Calculated properties

We ran r2SCAN+rVV10 on I4/mmm SrO2(001) on Fd-3m Si(100) and found that its work of separation (WoS) is 3.76 J m-2, its shortest distance across the interface is 1.58 angstrom and its interface dipole potential is -1.02 eV.
When Sr₆Sb₂AsP in P2₁/c is calculated with r2SCAN+rVV10, the hole effective mass m_h* at 10° from the (001) normal is 0.82 m₀, the effective hole mass parallel to b is 1.8 m₀ and the m_h at 10° to [100] is 3.3 m₀.
When Ag₂BeSiS₄ in I4̄ is calculated with DFT-r2SCAN, the energy above hull (E_hull) is 0.0 meV atom⁻¹, the cohesive energy is 3.91 eV/atom and the crystal density is 4.14 g/cc.
When Ba₂SrRuO₆ in R3̄ is calculated with AM05 (remark: not the ground state), the net magnetization is 0.20 μB per atom.
When MgAu3 in P63/mmc is calculated with DFT-r2SCAN, the ΔH_f is -0.40 eV/atom.
When ScHfCS in P3̄m1 is calculated with DFT-r2SCAN, the density of states at the Fermi energy including spin-orbit interaction is 0.22 per eV per atom and the cohesive energy E_c including the spin-orbit interaction is 6.66 eV/atom.
When Ti₂SiGe in Pmmm is calculated with vdW-DF-cx, the average DOS within approximately ±0.2 eV of the Fermi level is 0.601 states/eV per atom and the mean Fermi speed is 3.547 10⁵ m/s.
We ran PET-MAD-S 1.6 (machine-learned potential) on Al₅AsSb₄ in R3m (under biaxial strain of -2.4% in the (0001) plane, other dimensions fixed) and found that its strain-induced change in total energy is 13.90 meV atom⁻¹ and its mean in-plane stress σ_∥ (positive = tensile) is -3.446 GPa.